monoclinic Eu6STe5 in C2/m, No. 12 | GGA-PBEsol (remark: another spin order may be lower) | total magnetic moment: 41.82 μB per formula unit
cubic Li5IrPt4In6 in F-43m, No. 216 | r2SCAN+rVV10 | total magnetic moment: 0.00 μB per formula unit
trigonal TiReSSe3 in P3m1, No. 156 | GGA-PBEsol (remark: another spin order may be lower) | total magnetic moment: 0.81 μB per formula unit
hexagonal CsHf2Te3 in P-6m2, No. 187 | r²SCAN | total magnetic moment: 0.00 μB per formula unit
triclinic TiAuCl6 in P-1, No. 2 | HSE06+D3(BJ) (remark: another spin order may be lower) | total magnetic moment: 1.00 μB per formula unit
Cu8O7 in I-4m2 | r²SCAN | total magnetic moment: 0.00 μB per formula unit
CaRuGe4 in I4/mcm | r²SCAN | total magnetic moment: 0.00 μB per formula unit
hexagonal CsTiBr3 in P63/mmc, No. 194 | r2SCAN+U+rVV10 (remark: the magnetic order is undecided) | total magnetic moment: 0.00 μB per formula unit
orthorhombic VRuPt in Cmmm, No. 65 | r²SCAN | total magnetic moment: 0.4 μB per formula unit
monoclinic Ba3Ge2Se7 in P21/c, No. 14 | r2SCAN+rVV10 | total magnetic moment: 0.00 μB per formula unit
VPt in Pm-3m | GGA-PBE | total magnetic moment: 2.2 μB per formula unit
rhombohedral Na6Ni3Si34 in R-3m, No. 166 | HSE | total magnetic moment: 0.00 μB per formula unit
triclinic V2Mo2O11 in P-1, No. 2 | r2SCAN+rVV10 | total magnetic moment: 0.00 μB per formula unit
Pb3GeO5 in P1 | r2SCAN+rVV10 | total magnetic moment: 0.00 μB per formula unit
tetragonal Hf3Si4Se in I-4m2, No. 119 | r²SCAN | total magnetic moment: 0.00 μB per formula unit
triclinic ScWCu2C in P-1, No. 2 | r²SCAN | total magnetic moment: 0.00 μB per formula unit